monoclinic CeAg₃Br₇ (space group Cm, #8)
functional: r2SCAN+rVV10
average volume per atom: 31.7 A^3/atom